Calculated properties

We ran band alignment in G0W0 (on r²SCAN's bands) on the (011̄14) facet of Sr₄Ba₃O₇ in R3̄m and found that its G0W0 ionization potential of the most stable surface is 5.06 eV and its surface G0W0 electron affinity is 0.37 eV.